Computed values

r2SCAN meta-GGA gives RbNaZn2P2 (space group P-3m1) an E_hull of 0.0 meV/atom, a cohesive energy (E_coh) of 2.48 eV atom⁻¹ and a density of 3.64 g/cm³.
r²SCAN+rVV10 with HSE06 band edges predicts that Dy on Ge's site in GeSeS (space group P21/c) (in the growth that favours it most) has a formation energy (charge +3, Fermi level at VBM) of 1.54 eV, a formation energy (charge +1, Fermi level at VBM) of 1.56 eV, a formation energy (charge 0, Fermi level at VBM) of 2.41 eV and a formation energy (charge -1, Fermi level at VBM) of 3.30 eV.
DFT (PBEsol) predicts that MnNi5 (space group Cmmm) has an average volume per atom of 10.7 Å³ per atom.
HSE06 hybrid DFT predicts that Li3CeP2 (space group P-3m1) has a computed smallest direct band-gap energy Eg,dir of 1.44 eV.
r²SCAN+U predicts that Ca2V3O8 (space group P6_3) (temp. 300 K) has an upper cut-off frequency enclosing 50% of the integrated spectral thermal conductivity κ(ω) for 100 nm grains of 72 cm^-1 and an upper cut-off frequency enclosing 90% of the integrated spectral thermal conductivity κ(ω) for 100 nm grains of 190 cm^-1.
HSE06 hybrid DFT gives CaFe2O4-type BaGd2O4 a cutoff MFP giving half of the total lattice thermal conductivity at 300 K by the BTE with the HSE06 hybrid functional of 25.4 nm and a Γ_4ph/Γ_total of heat-carrying modes (300 K, BTE, HSE06) of 7.3 %.
r2SCAN meta-GGA predicts that yttrium fluoride (space group P6_3/m) has an average Bader volume per Y atom of 11.5 Å3 and an average Bader volume per F atom of 13.3 Å3.
r2SCAN meta-GGA gives Be2Sn2As3P (space group C2) a Pugh ratio (K/G) of 1.45, a longitudinal speed of sound of 5.25 km s⁻¹, a transverse sound velocity of 3.15 km s⁻¹, a mean sound speed of 3.48 km s⁻¹, a Debye temperature of 372 K and a minimum lattice thermal conductivity of 0.83 W/(m K).